Computed values

crystal, symmetry, functional, result
As4 I4 P2 Sr3, P3m1, AM05, conventional cell volume 449.3 Å³; number of atoms in the cell 13
L10 NiPt, -, PBE, unit cell volume (2 atoms) 27.03 Å³